DFT results

Calculations on ErW(CN)8·4H2O in P4/nmm with r2SCAN+rVV10 yield an EFG V_zz (W) of 0.75 ×10²¹ V/m², an asymmetry parameter of the electric field gradient at W of 0.00, an EFG V_zz (O) of -13.9 ×10²¹ V/m², an asymmetry parameter of the electric field gradient at O of 0.70, an O NQCC (absolute value) of 8.59 MHz and a maximum oxygen nuclear quadrupole resonance (NQR) frequency of 2.39 MHz.
With r2SCAN, we obtain for Cu6AuGa2 in Immm, no. 71 an EFG V_zz (Ga) of -9.23 ×10²¹ V/m², an asymmetry parameter of the electric field gradient at Ga of 0.99, a Ga NQCC (absolute value) of 38.2 MHz and a maximum gallium nuclear quadrupole resonance (NQR) frequency of 22.0 MHz.
Calculations on KMnScF6 in P-31c, no. 163 with r2SCAN+U yield an EFG V_zz (F) of 2.79 ×10²¹ V/m² and an asymmetry parameter of the electric field gradient at F of 0.96.